At the r2SCAN+rVV10 level, NaSrAs (P6̄2m) (calculated at 300 K) shows a lattice component of thermal conductivity (κ_l) of 2.8 W/m-K, a lattice thermal conductivity κ_pure of isotopically pure material of 2.8 W/m-K, a lattice thermal conductivity at a grain size of 100 nm of 2.1 W/m-K, a lattice thermal diffusivity of 1.9 mm²/s, an isochoric heat capacity Cv of 1.49 MJ/(m³ K) and a C_v-weighted anharmonic phonon linewidth as % of frequency of 1.3. According to optPBE-vdW, Zr₆OsNi (I4/mmm) has a DOS within ~0.2 eV of E_F of 1.000 states/eV per atom. According to r²SCAN, Co2Al4O9 (P-3c1) has a calculated density of 4.81 g/cm^3, an energy relative to the most stable decomposition products of 32 meV atom⁻¹ and an atomisation energy per atom of 5.91 eV atom⁻¹. At the r2SCAN+SOC level, hole carriers in beta-moly disilicide (P6₂22) (remark: The undoped crystal's own electrons and holes change the coefficient by 10 μV/K or more up to 10¹⁹ per cm³ at 300 K, up to 10²⁰ at 600 K and up to 10²⁰ at 900 K, and the second set's often at heavier doping and lower temperature too. Those values hang on the gap, and on giving electrons and holes the same relaxation time. HSE06 gives these bands a gap of 0.54 eV) shows a Seebeck coefficient S at T = 600 K and doping concentration 1e+18 cm⁻³ of 11 μV K⁻¹, a Seebeck coefficient S at T = 600 K and doping concentration 1e+19 cm⁻³ of 82 μV K⁻¹, a Seebeck coefficient S at T = 600 K and doping concentration 1e+20 cm⁻³ of 191 μV K⁻¹ and a Seebeck coefficient S at T = 600 K and doping concentration 1e+21 cm⁻³ of 80 μV K⁻¹. At the r²SCAN level, Rb4NpPu3O8 (R-3m) shows a theoretical band gap with SOC of 0.45 eV. According to r2SCAN+rVV10, C₁₃H₁₉NO₃ (P2₁) has a m_h at 9° to [100] of 7.3 m0, a hole effective mass at 9° from the normal to the ab plane of 11 m0 and a hole mass along the b-axis of 22 m0. According to r2SCAN+rVV10, Y₈SbP₃Te₄ (R3̄m) has a B_0 of 74 GPa. According to r²SCAN, Sc₄N (P3̄m1) has a max. atomic moment of 0.53 μ_B, a saturation magnetisation μ_0M_s of 0.10 T, a magnitude of the spin polarization at the Fermi level of 27 % and a ferromagnetic stabilization energy relative to the lowest competing magnetic order of 9 meV per magnetic atom. At the r2SCAN with HSE06 band edges level, interstitial O in SrY2O4 (Fd-3m) shows a ZPL position for electron capture by a center of charge -1 of 2.34 eV, a Franck–Condon relaxation energy on electron trapping by the -1 charge state of 1.54 eV, a mean energy of the phonons coupled to electron capture by a center of charge -1 of 56 meV, a lower bound on the Huang–Rhys factor S for electron capture in charge state -1 of 27.7, a classical barrier for nonradiative electron capture in the -1 charge state of 0.10 eV and an emission peak energy for radiative electron capture in charge state -1 of 0.79 eV. According to GGA-PBEsol, Ca6S5Se (C2/m) (-3% uniaxial strain along [100]) has a frequency of the lowest Γ-point optical mode (negative values denote imaginary frequencies) of 125.6 cm^-1, an ε_∞ (isotropic average) of 5.371 and a long-wavelength refractive index n_∞ averaged over polarisation directions of 2.317. According to r²SCAN, Ag2P2O7 (C2/c) (at 600 K) has a phonon frequency below which 50% of the heat is carried of 43 cm^-1 and a phonon frequency below which 90% of the heat is carried of 218 cm^-1. At the r2SCAN+rVV10 level, Cs₄CuSb₂Br₁₂ (C2/m) shows a ΔE_f of -1.29 eV atom⁻¹.